Calculated properties

| crystal | space group | functional | magnetic moment [μB per atom] |
|---|---|---|---|
| tetragonal Ni2K2RbF7 | I4/mmm, tetragonal | r2SCAN+U | 0.00 |